DFT results

Within GGA-PBEsol, rhombohedral AgBa2RbBr6 (R3, rhombohedral) is found to have a mean electron effective mass of 0.39 m_e.

rhombohedral Ni3MgF8 (R-3m, rhombohedral) was studied in r2SCAN+U+rVV10, where its formation energy equals -2.58 eV/atom.

monoclinic Ru6Al2NbTi3 (C2/m, monoclinic) was studied in PET-OMat-S (machine-learned potential), where its bulk modulus equals 207 GPa.

tetragonal C2AS (P-421m, tetragonal) was studied in r²SCAN, where its quadrupole coupling size (Al) equals 9.91 MHz, its highest NQR line (Al) equals 2.89 MHz, its field gradient Vzz (Si) equals 1.34 ×10²¹ V/m² and its field gradient's asymmetry (Si) equals 0.00.

Within r2SCAN+U, schafarzikite-type NiSb2O4 (remark: without LO-TO splitting) is found to have a highest zone-center phonon frequency of 740 cm-1.

Tl4USe4 (C2/m) was studied in r2SCAN+rVV10, where its other spins edge below the valence band top equals 0.62 eV and its other spins edge above the conduction band bottom equals 0.44 eV.

Within r²SCAN, Au5Si (C2/m) is found to have a density of 15.77 g/cm³, a lattice constant a of 9.773 Å, a lattice constant c of 5.923 Å, a β of the conventional cell of 118.0 ° and a mean distance from the Au site to its 12 nearest neighbours of 3.013 Å.

Within r2SCAN+rVV10, tetragonal Bi2Ba4S (I4/mmm, tetragonal) is found to have an electrons per atom (filled shells, S 3p) of 5.5 and a band centre from the valence band top (filled shells, S 3p) of -3.29 eV.

tetragonal AlTa (P4/nmm, tetragonal) (using the WAl cell parameters) was studied in HSE12s+SOC, where its calculated band gap equals 0.00 eV. Measurements on unstrained AlTa (phase not stated) find a band gap of 0 eV (metallic, no gap).

monoclinic FeNiCl5 (C2/c, monoclinic) was studied in r2SCAN+U+rVV10, where its effective density of valence states at 300 K equals 1.4e+20 per cm³, its distance to the next valence band of its spin equals 0.15 eV and its distance to the valence top of the other spin equals 0.22 eV.

TlAgCa2Cl6 (R3) was studied in r2SCAN+rVV10, where its band centre from the valence band top (filled shells, Cl 3p) equals -2.15 eV.

hexagonal chromium titanium aluminum carbide (P63/mmc, hexagonal) (under an applied pressure of 5 GPa) was studied in GGA-PBEsol, where its volume equals 10.3 Å³/atom.

LaSnBi (P4/nmm) was studied in r²SCAN, where its density equals 8.09 g/cm³, its energy above competing phases equals 159 meV/atom, its cohesive energy equals 3.87 eV/atom and its states at Fermi level equals 0.58 per eV per atom.

rhombohedral Pm2SCl2 (R-3m, rhombohedral) was studied in rev-vdW-DF2, where its barrier to sliding equals 1.34 meV/Å² and its barrier to sliding, at the harder gap if there are two equals 1.34 meV/Å².

orthorhombic Cu2SO (Fmmm, orthorhombic) was studied in r²SCAN, where its density of states within about 0.4 eV of the Fermi level equals 0.468 states/eV per atom.

Within r²SCAN, Ba2Ag3ZnGa4 (P-4m2) is found to have a permittivity at 633 nm (ε1) of -10 and a permittivity at 633 nm (ε2) of 16.